Computed values

| Formula | Symmetry | Functional | ΔEf [eV per atom] |
|---|---|---|---|
| tetragonal Sc2TiCo5Si2 | P4/mbm | r2SCAN meta-GGA | -0.49 |